K2NaMoO3F3 (P4_2nm)
functional: r2SCAN
energy separation between the two lowest conduction bands: 0.00 eV
m*_DOS,h: 49 m_0
effective density of states at the valence band edge at 300 K: 8.7e+21 per cm³
valence-band separation E_v1 − E_v2: 0.00 eV